First-principles data

magnesium gold fluoride MgAu<sub>2</sub>F<sub>12</sub> [P-4m2] by rev-vdW-DF2 => volume of the conventional unit cell (15 atoms) 238.3 Å³
PdGeS<sub>4</sub> [P2/m] by LDA (remark: doubtful: it relaxed to a cell whose proportions differ from the given one's by over 8%) => volume of the conventional unit cell (6 atoms) 102.5 Å³
Cu5AuGe [Cmmm] by r2SCAN => volume of the conventional unit cell (14 atoms) 195.6 Å³, volume per atom 13.97 Å³
Co<sub>2</sub>Nd<sub>2</sub>SiC [Immm] by PBE => volume of the conventional unit cell (12 atoms) 213.7 Å³
Ga3AlP2As2 [Fmm2] by GFN1-xTB (tight binding) => volume of the conventional unit cell 726.3 Å³, number of formula units Z 4
Al<sub>4</sub>BP<sub>5</sub> [R3m] by GFN1-xTB (tight binding) => volume of the conventional unit cell (hexagonal axes, Z = 3) 588.7 Å³, volume per atom 19.62 Å³
potassium thorium selenide KThSe<sub>4</sub> [Cmmm] by PBEsol => volume of the conventional unit cell (Z = 2) 354.6 Å³
rhombohedral Ac2RhCl [R-3m] by r²SCAN+rVV10 => volume of the conventional unit cell (hexagonal axes, 12 atoms) 375.0 Å³
copper(I) tetrathiophosphate (Cu<sub>3</sub>PS<sub>4</sub>) [Pmn2<sub>1</sub>] by PET-OMAD-S (machine-learned potential) => volume of the conventional unit cell (Z = 2) 267.6 Å³
Rb2K2Mg4BiSb3 [I4mm] by PET-OMAD-S (machine-learned potential) => volume of the conventional unit cell 782.2 Å³, number of atoms in the cell 24, volume per atom 32.59 Å³
cobalt nickel germanide Co<sub>3</sub>NiGe<sub>4</sub> [C2/m] by HSE06 => volume of the conventional unit cell 205.8 Å³, number of atoms in the cell 16, volume per atom 12.86 Å³
pyrophyllite (AlSi<sub>2</sub>O<sub>6</sub>H) [P-1] by r²SCAN+rVV10 => volume of the conventional unit cell 207.8 Å³, number of formula units Z 2